Computed values

1. Cr₄Be₃ (space group P6/mmm): DFT-PBE unit cell volume (7 atoms) 69.44 Å³, volume per atom 9.920 Å³
2. 2H-LaBr2 (space group P63/mmc): r2SCAN+rVV10 unit cell volume 201.1 Å³, number of formula units Z 2
3. InGa₇Se₆S₂ (space group P3m1): rVV10 unit cell volume (16 atoms) 406.3 Å³
4. In₃GaSe₃S (space group P3m1): PET-OMAD-S+D3(BJ) (machine-learned potential) unit cell volume 204.9 Å³, number of atoms in the cell 8
5. ZnP2 (space group R3m): DFT (LDA) unit cell volume (hexagonal axes) 135.5 Å³, number of atoms in the cell 9
6. Rh2TiSn (space group I4/mmm): DFT-PBEsol unit cell volume (8 atoms) 122.1 Å³
7. HfZr₅ (space group P6/mmm): PET-OMAD-S (machine-learned potential) unit cell volume 132.5 Å³, number of atoms in the cell 6
8. Ga₈Se₇S (space group Pm): rev-vdW-DF2 unit cell volume 392.2 Å³, number of formula units Z 1, volume per atom 24.51 Å³
9. SrSiV2O8 (space group P-3): DFT-r2SCAN unit cell volume 160.5 Å³, number of formula units Z 1
10. Y2Te2S (space group R-3m): r2SCAN+rVV10 unit cell volume (hexagonal axes) 457.6 Å³, number of formula units Z 3, volume per atom 30.51 Å³
11. Ca₂Gd₂O₅ (space group Cmcm): DFT-r2SCAN unit cell volume (36 atoms) 525.6 Å³
12. InY4Zn2Al (space group R-3m): PET-OMAD-S (machine-learned potential) unit cell volume (hexagonal axes) 554.1 Å³, number of formula units Z 3
13. Y₃Ga₂Ge₂ (space group C2/m): DFT-r2SCAN unit cell volume (Z = 2) 309.8 Å³
14. NiPtBi (space group P-3m1): r2SCAN+rVV10 unit cell volume (6 atoms) 117.4 Å³
15. RuRh₃ (space group P4/mmm): DFT (LDA) unit cell volume 52.97 Å³, number of atoms in the cell 4
16. Ag₂MgGeS₄ (space group Ama2): MACE-MPA-0+D3(BJ) (machine-learned potential) unit cell volume (Z = 4) 704.3 Å³
17. Pt₅InP (space group P4/mmm): DFT-HSE06 unit cell volume 109.4 Å³, number of atoms in the cell 7
18. ordered SrTe₀.₂₅Se₀.₇₅ (space group R3̄m): r2SCAN+D3(BJ) unit cell volume (hexagonal axes, 24 atoms) 765.3 Å³
19. manganese sulfide (MnS) (space group P6₃/mmc): PET-OMat-S (machine-learned potential) unit cell volume 60.21 Å³, number of formula units Z 2, volume per atom 15.05 Å³
20. Mg₂SbTe₂ (space group P6₃/mmc): r2SCAN+D4 unit cell volume (Z = 2) 282.7 Å³
21. TiPtO₄ (space group P4̄2₁m): DFT-PBEsol unit cell volume (12 atoms) 127.6 Å³
22. Li₂NiMn₂TiO₈ (space group C2/m): r2SCAN+U unit cell volume 280.3 Å³, number of formula units Z 2
23. Hf3ZrCl8 (space group Cm): MACE-MPA-0+D3(BJ) (machine-learned potential) (remark: doubtful: it relaxed to a cell whose proportions differ from the given one's by over 8%) unit cell volume 543.6 Å³, number of formula units Z 2, volume per atom 22.65 Å³
24. MnCo₂Ni (space group P4/mmm): PET-OMat-S (machine-learned potential) (remark: not the ground state) unit cell volume 43.13 Å³, number of atoms in the cell 4